Calculated properties

Crystal  Symmetry  Theory  Remark  Result
Al4P6S18  C2, #5  r²SCAN+rVV10 and r²SCAN  signs depend on the cell's orientation  piezoelectric stress coefficient (e34) 0.01 C/m²; piezoelectric stress coefficient (e36) 0.00 C/m²
Sc5CuTe8  F-43m, #216  r²SCAN+rVV10 and r²SCAN  signs depend on the cell's orientation  piezoelectric stress coefficient (e14) 0.01 C/m²
GeTeSe  P1, #1  r²SCAN+rVV10 and r²SCAN  signs depend on the cell's orientation  piezoelectric stress coefficient (e21) -0.19 C/m²; piezoelectric stress coefficient (e22) -0.30 C/m²; piezoelectric stress coefficient (e23) -0.19 C/m²; piezoelectric stress coefficient (e24) 0.11 C/m²; piezoelectric stress coefficient (e25) -0.21 C/m²; piezoelectric stress coefficient (e26) 0.25 C/m²
SnEuF7  P2_1, #4  r²SCAN and HSE06  signs depend on the cell's orientation  piezoelectric stress coefficient (e34) 0.02 C/m²; piezoelectric stress coefficient (e36) 0.06 C/m²
BaSi6ON8  Imm2  r2SCAN  signs depend on the cell's orientation  piezoelectric stress coefficient (e15) 0.55 C/m²; piezoelectric stress coefficient (e24) -0.31 C/m²; piezoelectric stress coefficient (e31) 0.89 C/m²; piezoelectric stress coefficient (e32) -0.53 C/m²; piezoelectric stress coefficient (e33) 0.67 C/m²
TaSb3O8  Pc, #7  r2SCAN  signs depend on the cell's orientation  piezoelectric stress coefficient (e11) -0.13 C/m²; piezoelectric stress coefficient (e12) -0.09 C/m²; piezoelectric stress coefficient (e13) -0.06 C/m²; piezoelectric stress coefficient (e15) 0.55 C/m²; piezoelectric stress coefficient (e24) -0.58 C/m²; piezoelectric stress coefficient (e26) 0.31 C/m²
V4TiCoO12  C2, #5  r²SCAN+U and HSE06  signs depend on the cell's orientation  piezoelectric stress coefficient (e34) 0.17 C/m²; piezoelectric stress coefficient (e36) 0.17 C/m²
selenium monosulfide  C2, #5  r²SCAN+rVV10 and r²SCAN  signs depend on the cell's orientation  piezoelectric stress coefficient (e34) -0.13 C/m²; piezoelectric stress coefficient (e36) -0.12 C/m²
GeO2N  Pm, #6  r²SCAN+rVV10 and r²SCAN  signs depend on the cell's orientation  piezoelectric stress coefficient (e31) 0.02 C/m²; piezoelectric stress coefficient (e32) 0.03 C/m²; piezoelectric stress coefficient (e33) 0.00 C/m²; piezoelectric stress coefficient (e35) 0.05 C/m²
Sn2Mg2As3P  C2, #5  r²SCAN+rVV10 and r²SCAN  signs depend on the cell's orientation  piezoelectric stress coefficient (e34) -0.06 C/m²; piezoelectric stress coefficient (e36) -0.06 C/m²
Rb2Sr2C3O9  I2_13, #199  r2SCAN  signs depend on the cell's orientation  piezoelectric stress coefficient (e14) -0.04 C/m²
BaCaCdSb2  Cmc21  r²SCAN+rVV10 and r²SCAN  signs depend on the cell's orientation  piezoelectric stress coefficient (e15) 0.08 C/m²; piezoelectric stress coefficient (e24) 0.23 C/m²; piezoelectric stress coefficient (e31) 0.06 C/m²; piezoelectric stress coefficient (e32) 0.46 C/m²; piezoelectric stress coefficient (e33) -0.38 C/m²